{"formula": "Pm-3m SrHg(111) on P63mc AlN(11-20)", "xc": "r2SCAN+rVV10 with HSE06 band edges", "remark": "this method failed a lab check: a barrier's change between two metals on one substrate", "electron barrier [eV]": 2.77, "hole barrier [eV]": 2.87}
{"formula": "Mo2Al", "sg": "P-3m1, #164", "xc": "HSE06", "lowest optical phonon at the zone centre (negative if imaginary) [cm⁻¹]": 197.6}
{"formula": "HfSiO4", "sg": "I41/amd", "case": "Nb on Hf's site", "xc": "HSE06", "zero phonon line (electron capture at charge +1) [eV]": 3.63, "relaxation energy (electron capture at charge +1) [eV]": 0.95, "mean phonon energy (electron capture at charge +1) [meV]": 101, "lower bound on the Huang Rhys factor (electron capture at charge +1)": 9.4, "classical barrier to nonradiative capture (electron capture at charge +1) [eV]": 1.89, "emission peak if radiative (electron capture at charge +1) [eV]": 2.68}
{"formula": "TaNb5C3", "sg": "R3, #146", "xc": "PBEsol", "resistivity at 300 K [μΩ cm]": 32.8}